Formula & Symmetry & Functional & Result \\
\hline
Y3CoRuAu4Si6 & I-4m2 & DFT (r2SCAN) & unit cell volume (30 atoms) 519.3 Å³ \\
HfSnSi₂O₈ & No. 65 & DFT-PBEsol & unit cell volume (24 atoms) 240.7 Å³; volume per atom 10.03 Å³ \\
ZnSnO₂ & No. 6 & PET-OMat-S (machine-learned potential) & unit cell volume 194.0 Å³; number of atoms in the cell 12 \\
InS & R3m & DFT (r2SCAN) & unit cell volume (hexagonal axes) 297.1 Å³; number of atoms in the cell 12 \\